Calculated properties

Task: estimate the AM05 result for Co2Rh3Pt2 [C2/m] (remark: doubtful: it includes the strain energy of another functional's geometry).
Answer: formation energy 0.0 eV atom⁻¹

Task: estimate the r2SCAN meta-GGA result for P on Ge's site next to a vacancy of O in α-quartz GeO2 [P3121].
Answer: E_bind for (P(Ge)–V(O))[+] formed from P(Ge)[+] + V(O)[0] (energy released on pairing) -1.02 eV

Q: What does HSE06 hybrid DFT give for BaNpO3 [Pm-3m]?
A: The theoretical band gap is 2.9 eV.

Q: What does r2SCAN meta-GGA give for BaAgAl6 [P4/mmm]?
A: The Ba 5d PDOS at EF (states/eV/Ba atom) is 0.34, the Ag 4d PDOS at EF (states/eV/Ag atom) is 0.059 and the Al 3p PDOS at EF (states/eV/Al atom) is 0.23.

Q: What does GGA-PBEsol give for TaWMoN3 [R3]?
A: The wavenumber of the lowest-lying optical phonon at the Brillouin zone centre (negative if imaginary) is 165.8 1/cm.

Task: estimate the rev-vdW-DF2 result for Pt2ZnGa2 [P-3m1].
Answer: average volume per atom 16 Å³/atom

Task: estimate the r2SCAN meta-GGA result for ordered V2In0.5Al0.5N [P-6m2].
Answer: average volume per atom 12 Å³/atom

Task: estimate the r2SCAN+SOC result for holes in Zr2Ni2AlBi [I-42d] (remark: The undoped crystal's own electrons and holes change the coefficient by 10 μV/K or more up to 10¹⁹ per cm³ at 600 K and up to 10²⁰ at 900 K, and the second set's often at heavier doping and lower temperature too. Those values, of which some even have their sign reversed, hang on the gap, and on giving electrons and holes the same relaxation time. HSE06 gives these bands a gap of 0.68 eV).
Answer: Seebeck coefficient (1e+18 cm⁻³ doping, 600 K) 83 μV/K, Seebeck coefficient (1e+19 cm⁻³ doping, 600 K) 582 μV/K, Seebeck coefficient (1e+20 cm⁻³ doping, 600 K) 403 μV/K and Seebeck coefficient (1e+21 cm⁻³ doping, 600 K) 209 μV/K

Task: estimate the WC result for zirconium disilicide [P6422].
Answer: density of states N(E) averaged over approximately EF ± 0.2 eV 0.440 states/eV per atom

Task: estimate the r2SCAN+rVV10 result for BaBiSb [P21/m].
Answer: n(Ba 5p) per atom summed over filled states 6.0, occupied Ba 5p band center relative to the Fermi level -14.01 eV, n(Bi 6s) per atom summed over filled states 1.9, occupied Bi 6s band center relative to the Fermi level -10.70 eV, n(Bi 6p) per atom summed over filled states 3.7 and occupied Bi 6p band center relative to the Fermi level -2.18 eV

Task: estimate the r2SCAN meta-GGA result for ordered BeGeAs1.5P0.5 [C2].
Answer: Kurtz–Perry effective second-harmonic generation coefficient dKP 39.5 pm/V, d_max for E(2ω) ∥ E(ω) 61.5 pm/V and nonlinear optical Miller delta δM 0.043 pm/V

Q: What does r2SCAN shifted to the HSE06 gap give for Ba3Yb2O5Te [P4/mmm]?
A: The direct absorption onset at α = 1 μm⁻¹ is 3.01 eV, the theoretical energy difference ΔE (absorption onset minus band gap) is 0.00 eV, the direct absorption onset at α = 10 μm⁻¹ is 3.01 eV, the coefficient of direct absorption for 589 nm light is 0.00 per μm and the limiting efficiency of a 0.5-micrometre-thick solar cell based on the direct absorption spectrum is 4.5 %.

Q: What does r2SCAN+rVV10 with HSE06 band edges give for interstitial H (H(i)) in orthorhombic BiSbSe3 (in the growth that favours it most)?
A: The defect formation energy at mid-gap is 0.95 eV.

Q: What does r2SCAN+rVV10 give for Ga substituting for Cd (next to 1 Se and 5 Te) in Cd2SeTe [P4/nmm] (25% Ga)?
A: The lattice parameter a is 4.093 Å, the c lattice constant is 11.85 Å, the average distance from the dopant site to its 6 nearest neighbors is 2.946 Å and the ΔV_atom/V_atom is -2.145 %.

Q: What does HSE06 hybrid DFT give for Hg2OCl [C2/c]?
A: The theoretical direct gap Eg^dir is 3.19 eV, the theoretical band gap with SOC is 2.89 eV and the theoretical smallest direct gap including spin–orbit coupling (SOC) is 3.19 eV.

Q: What does r2SCAN meta-GGA give for Ti2CoCu [Fm-3m]?
A: The density of states N(E) averaged over approximately EF ± 0.4 eV is 1.085 states/eV per atom.